First-principles data

LAK predicts that Na₄RuO₄ (I4/m, tetragonal) (remark: other calculations of this phase find no net moment) has a magnetic moment per formula unit of 2.00 μB. DFT-r2SCAN predicts that PdRu₂O₆ (P321, trigonal) has a magnetic moment per formula unit of 0.01 μB. PW91 gives Fe₂HfO₄ (Fd-3m, cubic) (remark: another spin order may be lower) a total magnetic moment per formula unit of 8.00 μB. r²SCAN+U gives Hf₂SnO₆ (C2/m, monoclinic) a total spin moment of 0.00 μB per formula unit. DFT-r2SCAN gives Rb3ZrF8 (I-42m) a total magnetization per formula unit of 1.00 μ_B. DFT-PBEsol gives Fe4Pt (R-3m) a M_tot of 11.32 μB per formula unit. DFT-r2SCAN gives HfTaN (P3m1, trigonal) a magnetic moment of 0.00 μB per formula unit. r²SCAN+U predicts that Cu₂Ta₄O₁₁ (P2/c, monoclinic) has a M_tot of 0.00 μB per formula unit.